{"formula": "Mn3Co4Ga", "sg": "I4/mmm, tetragonal", "xc": "r2SCAN meta-GGA", "phonon free energy at 50 K [meV atom⁻¹]": 42, "phonon free energy at 100 K [meV atom⁻¹]": 40, "phonon free energy at 200 K [meV atom⁻¹]": 29, "phonon free energy at 298 K [meV atom⁻¹]": 7, "phonon free energy at 600 K [meV atom⁻¹]": -100, "phonon free energy at 1000 K [meV atom⁻¹]": -301}
{"formula": "half-Heusler YNiBi", "sg": "F-43m", "xc": "r2SCAN meta-GGA", "phonon free energy at 50 K [meV atom⁻¹]": 24, "phonon free energy at 100 K [meV atom⁻¹]": 19, "phonon free energy at 200 K [meV atom⁻¹]": -3, "phonon free energy at 298 K [meV atom⁻¹]": -37, "phonon free energy at 600 K [meV atom⁻¹]": -186, "phonon free energy at 1000 K [meV atom⁻¹]": -442}
{"formula": "Cs2LiY(BH4)6", "sg": "Fm-3, cubic", "xc": "r2SCAN meta-GGA", "phonon free energy at 50 K [meV atom⁻¹]": 194, "phonon free energy at 100 K [meV atom⁻¹]": 192, "phonon free energy at 200 K [meV atom⁻¹]": 185, "phonon free energy at 298 K [meV atom⁻¹]": 173, "phonon free energy at 600 K [meV atom⁻¹]": 118, "phonon free energy at 1000 K [meV atom⁻¹]": 6}
{"formula": "KBiGeS4", "sg": "P21/c", "xc": "r2SCAN+rVV10", "phonon free energy at 50 K [meV atom⁻¹]": 33, "phonon free energy at 100 K [meV atom⁻¹]": 28, "phonon free energy at 200 K [meV atom⁻¹]": 6, "phonon free energy at 298 K [meV atom⁻¹]": -25, "phonon free energy at 600 K [meV atom⁻¹]": -165, "phonon free energy at 1000 K [meV atom⁻¹]": -408}
{"formula": "SrFe2O4", "sg": "P21/m, monoclinic", "xc": "r2SCAN+U", "phonon free energy at 50 K [meV atom⁻¹]": 60, "phonon free energy at 100 K [meV atom⁻¹]": 59, "phonon free energy at 200 K [meV atom⁻¹]": 50, "phonon free energy at 298 K [meV atom⁻¹]": 34, "phonon free energy at 600 K [meV atom⁻¹]": -54, "phonon free energy at 1000 K [meV atom⁻¹]": -227}
{"formula": "PdSO3", "sg": "P21/m, monoclinic", "xc": "r2SCAN+rVV10", "phonon free energy at 50 K [meV atom⁻¹]": 84, "phonon free energy at 100 K [meV atom⁻¹]": 82, "phonon free energy at 200 K [meV atom⁻¹]": 72, "phonon free energy at 298 K [meV atom⁻¹]": 56, "phonon free energy at 600 K [meV atom⁻¹]": -27, "phonon free energy at 1000 K [meV atom⁻¹]": -190}
{"formula": "AgCuAl2Se4", "sg": "I-42m, tetragonal", "xc": "r2SCAN meta-GGA", "phonon free energy at 50 K [meV atom⁻¹]": 32, "phonon free energy at 100 K [meV atom⁻¹]": 27, "phonon free energy at 200 K [meV atom⁻¹]": 6, "phonon free energy at 298 K [meV atom⁻¹]": -26, "phonon free energy at 600 K [meV atom⁻¹]": -166, "phonon free energy at 1000 K [meV atom⁻¹]": -411}
{"formula": "Ti5CuSb3", "sg": "P63/mcm", "xc": "r2SCAN meta-GGA", "phonon free energy at 50 K [meV atom⁻¹]": 34, "phonon free energy at 100 K [meV atom⁻¹]": 31, "phonon free energy at 200 K [meV atom⁻¹]": 14, "phonon free energy at 298 K [meV atom⁻¹]": -13, "phonon free energy at 600 K [meV atom⁻¹]": -139, "phonon free energy at 1000 K [meV atom⁻¹]": -364}
{"formula": "Fe2O3", "sg": "Pna21", "xc": "r2SCAN+U", "phonon free energy at 50 K [meV atom⁻¹]": 67, "phonon free energy at 100 K [meV atom⁻¹]": 66, "phonon free energy at 200 K [meV atom⁻¹]": 59, "phonon free energy at 298 K [meV atom⁻¹]": 44, "phonon free energy at 600 K [meV atom⁻¹]": -38, "phonon free energy at 1000 K [meV atom⁻¹]": -202}
{"formula": "ErAl3(BO3)4", "sg": "R32, rhombohedral", "xc": "r2SCAN meta-GGA", "phonon free energy at 50 K [meV atom⁻¹]": 109, "phonon free energy at 100 K [meV atom⁻¹]": 108, "phonon free energy at 200 K [meV atom⁻¹]": 104, "phonon free energy at 298 K [meV atom⁻¹]": 94, "phonon free energy at 600 K [meV atom⁻¹]": 37, "phonon free energy at 1000 K [meV atom⁻¹]": -88}
{"formula": "CsCa(NO2)3", "sg": "R3, rhombohedral", "xc": "r2SCAN meta-GGA", "phonon free energy at 50 K [meV atom⁻¹]": 81, "phonon free energy at 100 K [meV atom⁻¹]": 78, "phonon free energy at 200 K [meV atom⁻¹]": 62, "phonon free energy at 298 K [meV atom⁻¹]": 38, "phonon free energy at 600 K [meV atom⁻¹]": -67, "phonon free energy at 1000 K [meV atom⁻¹]": -260}
{"formula": "Ti3InN", "sg": "Cmcm, orthorhombic", "xc": "r2SCAN meta-GGA", "phonon free energy at 50 K [meV atom⁻¹]": 51, "phonon free energy at 100 K [meV atom⁻¹]": 49, "phonon free energy at 200 K [meV atom⁻¹]": 38, "phonon free energy at 298 K [meV atom⁻¹]": 17, "phonon free energy at 600 K [meV atom⁻¹]": -84, "phonon free energy at 1000 K [meV atom⁻¹]": -276}
{"formula": "NiPdV2O8", "sg": "P-3m1, trigonal", "xc": "r2SCAN+U", "phonon free energy at 50 K [meV atom⁻¹]": 75, "phonon free energy at 100 K [meV atom⁻¹]": 74, "phonon free energy at 200 K [meV atom⁻¹]": 66, "phonon free energy at 298 K [meV atom⁻¹]": 51, "phonon free energy at 600 K [meV atom⁻¹]": -29, "phonon free energy at 1000 K [meV atom⁻¹]": -189}
{"formula": "TlSbP2S6", "sg": "P21", "xc": "r2SCAN+rVV10", "phonon free energy at 50 K [meV atom⁻¹]": 42, "phonon free energy at 100 K [meV atom⁻¹]": 38, "phonon free energy at 200 K [meV atom⁻¹]": 18, "phonon free energy at 298 K [meV atom⁻¹]": -11, "phonon free energy at 600 K [meV atom⁻¹]": -140, "phonon free energy at 1000 K [meV atom⁻¹]": -369}
{"formula": "Pd5ZnP", "sg": "P4/mmm", "xc": "r2SCAN meta-GGA", "phonon free energy at 50 K [meV atom⁻¹]": 29, "phonon free energy at 100 K [meV atom⁻¹]": 25, "phonon free energy at 200 K [meV atom⁻¹]": 4, "phonon free energy at 298 K [meV atom⁻¹]": -27, "phonon free energy at 600 K [meV atom⁻¹]": -166, "phonon free energy at 1000 K [meV atom⁻¹]": -410}
{"formula": "K2NaGaP2", "sg": "Ibam, orthorhombic", "xc": "r2SCAN+rVV10", "phonon free energy at 50 K [meV atom⁻¹]": 31, "phonon free energy at 100 K [meV atom⁻¹]": 27, "phonon free energy at 200 K [meV atom⁻¹]": 8, "phonon free energy at 298 K [meV atom⁻¹]": -22, "phonon free energy at 600 K [meV atom⁻¹]": -156, "phonon free energy at 1000 K [meV atom⁻¹]": -394}